First-principles data

* silver(I) cyanate (space group P2_1/m, #11): r²SCAN+rVV10 and r²SCAN frequency of the most intense IR-active phonon 2237 cm-1, absolute infrared intensity of the most intense band 2360 km/mol, total IR intensity 2599 km/mol, frequency of the highest polar LO mode 2347 cm-1
* ZrNbO4F (space group P222_1, #17): r2SCAN frequency of the most intense IR-active phonon 478 cm-1, absolute infrared intensity of the most intense band 1775 km/mol, total IR intensity 9785 km/mol, frequency of the highest polar LO mode 930 cm-1
* inverse weberite MnGaF5·2H2O: r²SCAN+U and HSE06 frequency of the most intense IR-active phonon 3627 cm-1, absolute infrared intensity of the most intense band 2050 km/mol, total IR intensity 6345 km/mol, frequency of the highest polar LO mode 3677 cm-1
* V6O5F19 (space group Cm, #8): r²SCAN+U+rVV10 and HSE06 frequency of the most intense IR-active phonon 728 cm-1, absolute infrared intensity of the most intense band 4061 km/mol, total IR intensity 17280 km/mol, frequency of the highest polar LO mode 1086 cm-1
* CdAs (space group Pbca, #61): r2SCAN frequency of the most intense IR-active phonon 188 cm-1, absolute infrared intensity of the most intense band 101 km/mol, total IR intensity 394 km/mol, frequency of the highest polar LO mode 205 cm-1
* kanonaite (MnAlSiO5): r²SCAN+U and HSE06 frequency of the most intense IR-active phonon 585 cm-1, absolute infrared intensity of the most intense band 1150 km/mol, total IR intensity 6220 km/mol, frequency of the highest polar LO mode 1060 cm-1
* Sr6AlMo3O14 (space group C2, #5): r²SCAN+U and HSE06 frequency of the most intense IR-active phonon 628 cm-1, absolute infrared intensity of the most intense band 4150 km/mol, total IR intensity 27246 km/mol, frequency of the highest polar LO mode 780 cm-1
* Ba2MgC6O6N6 (space group R-3, #148): r2SCAN frequency of the most intense IR-active phonon 1483 cm-1, absolute infrared intensity of the most intense band 7259 km/mol, total IR intensity 16359 km/mol, frequency of the highest polar LO mode 1589 cm-1
* Bi2FeO(SeO3)2Cl3 (space group P2_1/m, #11): r²SCAN+U+rVV10 and HSE06 frequency of the most intense IR-active phonon 501 cm-1, absolute infrared intensity of the most intense band 2077 km/mol, total IR intensity 11480 km/mol, frequency of the highest polar LO mode 847 cm-1
* PtSe2O5 (space group C2/c, #15): r²SCAN+rVV10 and r²SCAN frequency of the most intense IR-active phonon 697 cm-1, absolute infrared intensity of the most intense band 1323 km/mol, total IR intensity 3289 km/mol, frequency of the highest polar LO mode 817 cm-1
* iodic anhydride (space group P2_1/c, #14): r2SCAN frequency of the most intense IR-active phonon 497 cm-1, absolute infrared intensity of the most intense band 2152 km/mol, total IR intensity 7834 km/mol, frequency of the highest polar LO mode 852 cm-1
* Na5WO4N (space group Cmc2_1, #36): r2SCAN frequency of the most intense IR-active phonon 545 cm-1, absolute infrared intensity of the most intense band 784 km/mol, total IR intensity 5166 km/mol, frequency of the highest polar LO mode 971 cm-1
* Y4OsBr4 (space group C2/c, #15): r²SCAN+rVV10 and r²SCAN frequency of the most intense IR-active phonon 142 cm-1, absolute infrared intensity of the most intense band 605 km/mol, total IR intensity 1838 km/mol, frequency of the highest polar LO mode 212 cm-1
* GdRuO4 (space group C2/c, #15): r²SCAN and HSE06 frequency of the most intense IR-active phonon 491 cm-1, absolute infrared intensity of the most intense band 1436 km/mol, total IR intensity 6822 km/mol, frequency of the highest polar LO mode 770 cm-1
* CaTiSi2O7 (space group C2, #5): r2SCAN frequency of the most intense IR-active phonon 856 cm-1, absolute infrared intensity of the most intense band 2229 km/mol, total IR intensity 13015 km/mol, frequency of the highest polar LO mode 1106 cm-1
* Ge2SiS4 (space group P2_1/c, #14): r²SCAN+rVV10 and r²SCAN frequency of the most intense IR-active phonon 511 cm-1, absolute infrared intensity of the most intense band 529 km/mol, total IR intensity 2795 km/mol, frequency of the highest polar LO mode 578 cm-1